Crystal  Space group  System  Functional  Remark  Result  experiment
CuCo2Ge2  P3m1  u: 10.4, j: 1.23, double counting: fixed, bands: pbesol, kelvin: 600  PBEsol+DMFT at 600 K with U = 10.4 eV, J = 1.23 eV and a fixed double counting  -  spectral weight on magnetic ions normalised to the total at the poorer edge of the DMFT energy gap, assigned 0 if there is no gap or a broad band sets it 0.00 %  -
GaAlCr2S6  Cm  -  r2SCAN+rVV10  -  ΔE_f -1.12 eV/atom  -
ZrCu3O4  P-1  -  r2SCAN  the magnetic order is undecided  largest atom-resolved magnetic moment 0.61 Bohr magnetons; magnetisation μ_0M 0.08 T; magnitude of the spin polarization at the Fermi level 98 %; energy change from FM to the most stable non-FM ordering 0.0 meV per magnetic atom  -
L21 AlNbFe2  -  T/K = 600  r2SCAN  -  lattice thermal conductivity 24 W/m·K; isotope-pure lattice thermal conductivity (LTC) 25 W/m·K; lattice thermal conductivity at a crystallite size of 100 nm 17 W/m·K; lattice thermal diffusivity 7.6 mm²/s; ρc_v 3.16 MJ/(m³ K); heat-capacity-weighted anharmonic linewidth-to-frequency ratio in percent 0.45  -
ScMg3Zn8  P3m1  -  r2SCAN  -  Sc 3d PDOS per atom integrated over occupied states 2.4; DOS-weighted average of E − E_F over occupied Sc 3d states -1.68 eV; Zn 3d PDOS per atom integrated over occupied states 10; DOS-weighted average of E − E_F over occupied Zn 3d states -7.78 eV  -
GaCo4La4  C2/m  -  r2SCAN  -  intraband plasma frequency 1.68 eV; RMS Fermi velocity 1.77 ×10⁵ m/s; ρ_0λ product 33.9 ×10⁻¹⁶ Ω m²; minimum unscreened plasma frequency 1.38 eV; ω_p,max 1.84 eV; ρλ product along the best axis 29.9 ×10⁻¹⁶ Ω m²  -
Yb2Sn  P63/mmc  -  r2SCAN  -  K_0 45 GPa  -
RhNi3Fe2  Cmmm  -  r2SCAN  -  modulus of rigidity 89.3 GPa; Young's modulus (Y) 234 GPa; Poisson's ratio 0.31; density 9.26 g/cm³; bulk modulus (K) 205 GPa; Ranganathan–Ostoja-Starzewski anisotropy index 1.0  -
InS  P6_3/mmc  -  r2SCAN+rVV10  -  S quadrupolar coupling constant C_Q (absolute value) 7.40 MHz; highest S NQR frequency 3.70 MHz  -
TaPO5  P4/nmm  neutral Ta vacancy, 28-atom cell  PBEsol  -  total spin moment m_s of the cell 5 Bohr magnetons  -
MnBr2  P-3m1  -  revPBE  it relaxed far from the starting structure  ΔE_f -0.85 eV/atom  formation enthalpy = -92 kcal/mol (298 K, from Mn(s) and liquid Br2, evaluated from literature data)
Mg4Sb2O9  P-3c1  Mg_{Sb} defect  r2SCAN with HSE06 band edges  further charges may be stable  charge-state transition level (3−/2−) referenced to the VBM 3.52 eV; charge-state transition level (3−/2−) under the CBM 1.30 eV  -
BiZnSr2N  P4/mmm  -  r2SCAN  -  imaginary part of the interband dielectric function at 3 eV 11; imaginary part of the interband dielectric function at 5 eV 7.3  -
Nd2MgFeO6  P21/c  -  r2SCAN+U shifted to the HSE06 gap  -  n_∞ 2.28; electronic contribution to the dielectric constant 5.20; optical constant n at 589 nm 2.72; zero-frequency electronic birefringence Δn(0) 0.179; optical anisotropy Δn (589 nm) 0.648; direct absorption edge (α = 1 μm⁻¹) 2.07 eV  -
MgSr2Sb2  Cmc2_1  free holes  r2SCAN + SOC  The undoped crystal's own electrons and holes change the coefficient by 10 μV/K or more up to 10¹⁸ per cm³ at 900 K, and the second set's often at heavier doping and lower temperature too. Those values hang on the gap, and on giving electrons and holes the same relaxation time. r2SCAN usually makes a gap too narrow. HSE06 gives these bands a gap of 1.17 eV  thermoelectric power (TEP) at 900 K with doping of 1e+18 per cubic centimetre 596 uV/K; thermoelectric power (TEP) at 900 K with doping of 1e+19 per cubic centimetre 424 uV/K; thermoelectric power (TEP) at 900 K with doping of 1e+20 per cubic centimetre 233 uV/K; thermoelectric power (TEP) at 900 K with doping of 1e+21 per cubic centimetre 80 uV/K  -
RuGdPO  P4/nmm  -  time-dependent r2SCAN  -  energy of the dominant peak in the electron energy-loss spectrum from time-dependent DFT 19.8 eV  -
Ca3Sr2P4  P2_1/c  -  HSE06 + SOC  -  undoped electrical conductivity over relaxation time along the best-conducting direction at 900 K 0.0033 ×10¹⁸ per Ω m s; intrinsic conductivity per relaxation time σ/τ at 900 K along the second most conductive axis 0.0022 ×10¹⁸ per Ω m s; electrical conductivity divided by relaxation time (undoped, third-best conducting axis, 900 K) 0.00090 ×10¹⁸ per Ω m s  -
CrB-type NbB  -  -  r2SCAN  -  magnetization M 0.00 μB per atom  -
Al3Cu2PdHf3  P-62m  -  r2SCAN  -  imaginary part of the interband dielectric function at 0.5 eV 37; imaginary part of the interband dielectric function at 0.75 eV 40; imaginary part of the interband dielectric function at 1 eV 33; imaginary part of the interband dielectric function at 1.25 eV 34; imaginary part of the interband dielectric function at 1.5 eV 26; imaginary part of the interband dielectric function at 2 eV 20  -
YbTe3O8  P-1  -  HSE06  -  magnitude of the largest Yb magnetic moment within atomic spheres 0.84 Bohr magnetons  -
Sr6CaHf(BO3)6  R-3  Ho on Ca's site, in the growth that favours it most  r2SCAN with HSE06 band edges  -  E_form (E_F at midgap) -0.61 eV  -
AgCuZnSiS4  P21/c  (101) surface  r2SCAN  -  surface energy 0.37 J m-2  -
FeBa3SbO7  I4mm  -  r2SCAN+U and HSE06  -  elastic modulus c11 218 GPa; elastic modulus c12 75.9 GPa; elastic modulus c13 64.0 GPa; elastic modulus c33 117 GPa; elastic modulus c44 45.7 GPa; elastic modulus c66 88.2 GPa  -
ZnPt2PdSc2  Ibam  -  r2SCAN  -  average Bader volume per Sc atom 10.7 Å^3; average Bader volume per Pd atom 18.0 Å^3; average Bader volume per Pt atom 26.1 Å^3; average Bader volume per Zn atom 12.7 Å^3  -